Computed values

| Crystal | Symmetry | System | Method | Remark | Result |
|---|---|---|---|---|---|
| CaTeO4 | Pbcn | - | r²SCAN | - | ε_s 9.1 |
| 2H-WS2 | P63/mmc | interstitial W | r²SCAN+rVV10 with HSE06 band edges | further charges may be stable | ZPL position for electron capture by a center of charge +2 0.84 eV; Franck–Condon shift for electron capture at charge +2 0.05 eV; peak emission energy E_em for electron capture at charge +2 (if radiative) 0.79 eV; luminescence band width at 300 K for capture of an electron by the defect with charge +2 0.12 eV |
| NaBa4Bi3O12 | Im-3m | - | r²SCAN | - | shear modulus G 61.9 GPa; Young's modulus 155 GPa; transverse contraction ratio 0.25; D_calc 7.37 g cm⁻³; bulk modulus under hydrostatic loading 103 GPa; A_U 0.15 |
| Pt4Cu3 | #146 | - | MEAM (force field) | without LO-TO splitting | highest Γ-point phonon frequency 186 1/cm |
| Y2Pd15Ag2 | #166 | - | r²SCAN | - | imaginary part of the interband dielectric function at 0.5 eV 88; imaginary part of the interband dielectric function at 0.75 eV 57; imaginary part of the interband dielectric function at 1 eV 43; imaginary part of the interband dielectric function at 1.25 eV 30; imaginary part of the interband dielectric function at 1.5 eV 23; imaginary part of the interband dielectric function at 2 eV 17 |
| Y2Ru3 | #64 | - | r²SCAN | - | PDOS(E_F) of yttrium 4d orbitals per eV per atom of Y 0.25; PDOS(E_F) of ruthenium 4d orbitals per eV per atom of Ru 0.70 |
| CaCu4Sb2 | #166 | - | r²SCAN | - | computed VBM–CBM gap 0.00 eV |
| SrZnO2(001) covered by Ti2O(0001) | - | - | r²SCAN+rVV10 | - | shortest interfacial contact distance 1.92 Å; interface dipole (ID) 1.49 eV |